{"formula": "hexagonal SrNiO3", "sg": "P63/mmc", "xc": "r²SCAN+U", "magnetic moment per formula unit [μB]": 0.00}
{"formula": "ScRh2B2", "sg": "P3_1, No. 144", "xc": "r2SCAN", "total magnetization per formula unit [μ_B]": 0.00}
{"formula": "CoRu7", "sg": "P-6m2", "xc": "r2SCAN", "net magnetic moment [μB per formula unit]": 0.00}
{"formula": "PbRu2NbO6", "sg": "P4/mmm, No. 123", "xc": "HSE06", "remark": "doubtful; another spin order may be lower", "magnetic moment [μB per formula unit]": 1.0}
{"formula": "LaCo4Ni6Ge2", "sg": "P4/nmm, No. 129", "xc": "PBE", "remark": "another spin order may be lower", "net moment [μB/formula unit]": 6.94}
{"formula": "K3NaO2", "sg": "Ibam, No. 72", "xc": "HSE06", "total magnetic moment [μB per formula unit]": 0.00}
{"formula": "WTe3O12", "sg": "R-3c, No. 167", "xc": "r²SCAN+rVV10", "total magnetic moment [μB/formula unit]": 0.00}
{"formula": "orthorhombic CrB", "xc": "PBE0", "net magnetic moment [μB/formula unit]": 0.1}